DFT results

compound  symmetry  system  expt.  method  result
As4Cs2Mn4Sr  I4/mmm, tetragonal  -  -  r2SCAN+rVV10  largest local moment 3.94 μB; μ_0M_s 0.00 T; energy gain of the FM state over the most stable alternative spin configuration -407 meV per magnetic atom
copper tantalum sulfide (Cu3TaS4)  I-42m, tetragonal  -  -  DFT (PBEsol)  lowest ω_opt(Γ) (< 0 if imaginary) 61.28 cm-1
HfMoTi  P4_122, tetragonal  -  -  DFT (PBE)  volumetric mass density 9.70 g/cm³; energy relative to competing phases 27 meV atom⁻¹; E_coh per atom 6.06 eV per atom; electronic DOS g(E_F) 1.83 per eV per atom
BGaP2  P-4m2, tetragonal  -  -  rSCAN  average electron effective mass 0.26 mₑ
Bi4Sb2Te9  C2/m  sheet, 2 layers  -  PBE+D3(BJ)  cleaving energy 0.45 J m⁻²
Ca2WPN5  P4/nmm  -  -  r2SCAN meta-GGA  net magnetic moment μ 0.00 μB/atom
ReTa  Fd-3m, cubic  -  -  DFT (PBE)  V/N 16.3 Å^3/atom
BaNb7O9  P4/mmm, tetragonal  -  -  r2SCAN meta-GGA  volumetric mass density 7.04 g/cm³; energy relative to competing phases -3 meV atom⁻¹; E_coh per atom 6.79 eV per atom; electronic DOS g(E_F) 0.21 per eV per atom
PdPtS2  Pmmm, orthorhombic  -  -  r2SCAN meta-GGA  volumetric mass density 8.08 g/cm³; energy relative to competing phases 3 meV atom⁻¹; E_coh per atom 4.43 eV per atom
Ag4Se5Sn3  R-3m, rhombohedral  -  -  DFT (PBE)  volumetric mass density 6.55 g/cm³; energy relative to competing phases 35 meV atom⁻¹; E_coh per atom 2.96 eV per atom
RbK2TbCl6  R3  -  -  r2SCAN meta-GGA  ΔH_f -2.44 eV per atom
In2Mg2Te5  P1, triclinic  -  -  DFT (PBE)  V/N 36.4 Å^3/atom
γ-Ag2WO4  Fd-3m  -  Ag2WO4 (high-temperature, Pnn2): density 7.88 g/cm³  r2SCAN meta-GGA  volumetric mass density 7.55 g/cm³; energy relative to competing phases 16 meV atom⁻¹; E_coh per atom 4.98 eV per atom
AlF6Lu  I4/m, tetragonal  -  -  r2SCAN, of the electrons alone, at long wavelengths  optical refractive index 1.389; Δn 0.000
BiSb3Te6  Cm  sheet, 2 layers  -  PBE+D3(BJ)  cleaving energy 0.47 J m⁻²
orthorhombic strontium bismuth tantalum oxide  Cmc2_1, orthorhombic  -  density 8.785 g/cm³ (orthorhombic layered perovskite, theoretical density from lattice constants)  r2SCAN meta-GGA  volumetric mass density 8.66 g/cm³; energy relative to competing phases -19 meV atom⁻¹; E_coh per atom 6.02 eV per atom
InKTe4Y2  R-3m, rhombohedral  -  -  r2SCAN+rVV10  net magnetic moment μ 0.00 μB/atom
Mn2P2U  Pnma, orthorhombic  -  -  DFT (PBE)  largest local moment 1.71 μB; μ_0M_s 0.00 T; absolute spin polarisation at the Fermi level 0.0 %; energy gain of the FM state over the most stable alternative spin configuration -31 meV per magnetic atom
RhVO4  I41md  -  -  r2SCAN+rVV10  volumetric mass density 6.00 g/cm³; E_coh per atom 5.58 eV per atom
BrIN2Ti2  Pmmn, orthorhombic  -  -  rev-vdW-DF2  V/N 19.6 Å^3/atom
Cd4SSe2Te  Pm  under -1% of biaxial strain in the (001) plane (on the ordered crystal's own axes)  -  DFT (PBEsol)  lattice constant a 7.002 Å; b-axis lattice constant 4.288 Å; cell parameter along the c axis 7.586 Å
dimagnesium silicide (Mg2Si)  Fm-3m, cubic  +1% biaxial strain in the (110) plane  -  r2SCAN meta-GGA  strain energy 1.834 meV atom⁻¹; mean in-plane stress (negative in compression) 1.369 GPa
GaBPSb  P3m1  +3% biaxial strain in the (0001) plane  -  PET-OMAD-S (machine-learned potential)  strain energy 21.62 meV atom⁻¹; mean in-plane stress (negative in compression) 5.828 GPa
Ti4O5  I4/m  -  -  DFT (PBE)  V/N 10.2 Å^3/atom